Simulation summary

Within r2SCAN, TaO2 (Pbca) is found to have a Ta 5d projected DOS at the Fermi level (states/eV per Ta atom) of 0.11 and an O 2p projected DOS at the Fermi level (states/eV per O atom) of 0.015. Within r²SCAN+rVV10, Al-B-O glass (cation ratio Al:B = 65:35) (remark: a learned potential made the glass) is found to have a mass density of 2.808 g/cm³, a Young's modulus of 121.409 GPa, an average cation coordination number of 4.117, an average bond distance of 1.702 Å and an E_form of -2.964 eV/atom.